Computed values

* barium rhodium fluoride (BaRhF5) (space group P212121, #19), T/K = 300: r2SCAN meta-GGA lattice thermal conductivity within one 100 nm grain (a) 1.2 W/(m K), lattice thermal conductivity within one 100 nm grain (b) 1.2 W/(m K), lattice thermal conductivity within one 100 nm grain (c) 1.1 W/(m K)
* double perovskite Sr2LaBiO6, T/K = 300: r2SCAN meta-GGA lattice thermal conductivity within one 100 nm grain (a) 1.6 W/(m K), lattice thermal conductivity within one 100 nm grain (b) 1.6 W/(m K), lattice thermal conductivity within one 100 nm grain (c) 1.5 W/(m K)
* CoSnS (space group P21/c), at 600 K: r2SCAN meta-GGA lattice thermal conductivity within one 100 nm grain (a) 3.3 W/(m K), lattice thermal conductivity within one 100 nm grain (b) 3.4 W/(m K), lattice thermal conductivity within one 100 nm grain (c) 3.5 W/(m K)
* Li4Sr3Ge2N6 (space group C2/m, #12), T/K = 600: r2SCAN meta-GGA lattice thermal conductivity within one 100 nm grain (a) 1.5 W/(m K), lattice thermal conductivity within one 100 nm grain (b) 1.2 W/(m K), lattice thermal conductivity within one 100 nm grain (c) 1.5 W/(m K)
* BaMnTeO6 (space group P312, #149), T/K = 600: r2SCAN+U lattice thermal conductivity within one 100 nm grain (a) 4.0 W/(m K), lattice thermal conductivity within one 100 nm grain (b) 4.0 W/(m K), lattice thermal conductivity within one 100 nm grain (c) 1.8 W/(m K)
* intermetallic Sr3Bi2 (space group R-3, #148), T/K = 300: r2SCAN+rVV10 (remark: metallic, and in good metals electrons carry most of the heat; the lattice part leaves out scattering by electrons, so may be too high) lattice thermal conductivity within one 100 nm grain (a) 0.72 W/(m K), lattice thermal conductivity within one 100 nm grain (b) 0.72 W/(m K), lattice thermal conductivity within one 100 nm grain (c) 0.68 W/(m K)
* Rb5LiNiSi2O8 (space group C2/c, #15), T/K = 300: r2SCAN+U lattice thermal conductivity within one 100 nm grain (a) 1.0 W/(m K), lattice thermal conductivity within one 100 nm grain (b) 0.52 W/(m K), lattice thermal conductivity within one 100 nm grain (c) 0.77 W/(m K)
* strontium lanthanum molybdenum oxide (SrLaMo2O8) (space group I-4, #82), T/K = 300: r2SCAN+U lattice thermal conductivity within one 100 nm grain (a) 2.5 W/(m K), lattice thermal conductivity within one 100 nm grain (b) 2.5 W/(m K), lattice thermal conductivity within one 100 nm grain (c) 2.1 W/(m K)